First-principles data

Task: estimate the r2SCAN+rVV10 result for Tl3PO3S in P6_3.
Answer: Tl 6s orbital occupancy per atom 1.7, Tl 6s-band center vs. VBM (occupied states) -3.47 eV, Tl 6p orbital occupancy per atom 0.8, Tl 6p-band center vs. VBM (occupied states) -2.69 eV, P 3p orbital occupancy per atom 1.2 and P 3p-band center vs. VBM (occupied states) -5.33 eV

Q: What does DFT-r2SCAN give for Ti5V8 in R-3m?
A: The Ti 3d orbital occupancy per atom is 2.9, the normalized first moment of the occupied Ti 3d projected density of states about EF is -1.03 eV, the V 3d orbital occupancy per atom is 4.0 and the normalized first moment of the occupied V 3d projected density of states about EF is -1.23 eV.

Task: estimate the DFT-r2SCAN result for ZrCo2Si2 in I4/mmm.
Answer: Zr 4d orbital occupancy per atom 3.1, normalized first moment of the occupied Zr 4d projected density of states about EF -2.81 eV, Co 3d orbital occupancy per atom 8.0, normalized first moment of the occupied Co 3d projected density of states about EF -2.24 eV, Si 3p orbital occupancy per atom 3.0 and normalized first moment of the occupied Si 3p projected density of states about EF -4.20 eV

Task: estimate the DFT-r2SCAN result for Ba2AgAuZn in P2_1/m.
Answer: Zn 3d orbital occupancy per atom 10 and normalized first moment of the occupied Zn 3d projected density of states about EF -7.47 eV

Task: estimate the DFT-r2SCAN result for Pd4AgS in C2/c.
Answer: Pd 4d orbital occupancy per atom 9.3, normalized first moment of the occupied Pd 4d projected density of states about EF -2.77 eV, Ag 4d orbital occupancy per atom 9.9, normalized first moment of the occupied Ag 4d projected density of states about EF -4.20 eV, S 3p orbital occupancy per atom 4.2 and normalized first moment of the occupied S 3p projected density of states about EF -6.32 eV

Q: What does DFT-r2SCAN give for BaSc2S3 in P-3m1?
A: The Ba 5p orbital occupancy per atom is 6.0, the normalized first moment of the occupied Ba 5p projected density of states about EF is -14.38 eV, the Sc 3d orbital occupancy per atom is 1.9, the S 3p orbital occupancy per atom is 5.0 and the normalized first moment of the occupied S 3p projected density of states about EF is -4.87 eV.

Task: estimate the DFT-r2SCAN result for YSc2HfRh4 in R-3m.
Answer: Y 4d orbital occupancy per atom 2.1, normalized first moment of the occupied Y 4d projected density of states about EF -2.91 eV, Sc 3d orbital occupancy per atom 1.7, normalized first moment of the occupied Sc 3d projected density of states about EF -2.77 eV, Hf 5d orbital occupancy per atom 2.8 and normalized first moment of the occupied Hf 5d projected density of states about EF -3.20 eV

Task: estimate the DFT-r2SCAN result for MgPdZn in Cmcm.
Answer: Pd 4d orbital occupancy per atom 9.6, normalized first moment of the occupied Pd 4d projected density of states about EF -3.34 eV, Zn 3d orbital occupancy per atom 10 and normalized first moment of the occupied Zn 3d projected density of states about EF -7.61 eV

Task: estimate the r2SCAN+rVV10 result for C11H15NO in P-1.
Answer: N 2p orbital occupancy per atom 3.7 and N 2p-band center vs. VBM (occupied states) -4.75 eV

Q: What does DFT-r2SCAN give for Hf2Mn3Si4 in P2_1/c?
A: The Hf 5d orbital occupancy per atom is 3.4, the normalized first moment of the occupied Hf 5d projected density of states about EF is -2.91 eV, the Mn 3d orbital occupancy per atom is 5.9, the normalized first moment of the occupied Mn 3d projected density of states about EF is -2.52 eV, the Si 3p orbital occupancy per atom is 3.0 and the normalized first moment of the occupied Si 3p projected density of states about EF is -3.96 eV.

Q: What does DFT-r2SCAN give for HfPdGa5 in P4/mmm?
A: The Hf 5d orbital occupancy per atom is 3.3, the normalized first moment of the occupied Hf 5d projected density of states about EF is -3.27 eV, the Pd 4d orbital occupancy per atom is 9.2, the normalized first moment of the occupied Pd 4d projected density of states about EF is -4.66 eV, the Ga 4s orbital occupancy per atom is 1.1 and the normalized first moment of the occupied Ga 4s projected density of states about EF is -7.05 eV.

Task: estimate the DFT-r2SCAN result for Yb2IrGe2 in C2/m.
Answer: Yb 5d orbital occupancy per atom 1.9, normalized first moment of the occupied Yb 5d projected density of states about EF -3.43 eV, Yb 4f orbital occupancy per atom 13.6, normalized first moment of the occupied Yb 4f projected density of states about EF -0.69 eV, Ir 5d orbital occupancy per atom 8.1 and normalized first moment of the occupied Ir 5d projected density of states about EF -2.76 eV

Task: estimate the DFT-r2SCAN result for NbMnRhGa in F-43m.
Answer: Ga 4s orbital occupancy per atom 1.1, normalized first moment of the occupied Ga 4s projected density of states about EF -7.83 eV, Ga 4p orbital occupancy per atom 2.6 and normalized first moment of the occupied Ga 4p projected density of states about EF -3.72 eV

Q: What does r2SCAN+U+rVV10 give for MnBC5O5Cl2 in Fdd2?
A: The Mn 3d orbital occupancy per atom is 6.0, the Mn 3d-band center vs. VBM (occupied states) is -1.23 eV, the B 2p orbital occupancy per atom is 1.6, the B 2p-band center vs. VBM (occupied states) is -2.95 eV, the C 2p orbital occupancy per atom is 2.1 and the C 2p-band center vs. VBM (occupied states) is -5.15 eV.

Task: estimate the DFT-r2SCAN result for Li2PbZrF8 in I-4.
Answer: F 2p orbital occupancy per atom 5.6 and F 2p-band center vs. VBM (occupied states) -2.82 eV

Task: estimate the r2SCAN+rVV10 result for Ni2TiS3 in P2_1/m.
Answer: Ni 3d orbital occupancy per atom 8.7, normalized first moment of the occupied Ni 3d projected density of states about EF -2.12 eV, Ti 3d orbital occupancy per atom 2.9, normalized first moment of the occupied Ti 3d projected density of states about EF -2.86 eV, S 3p orbital occupancy per atom 4.6 and normalized first moment of the occupied S 3p projected density of states about EF -4.20 eV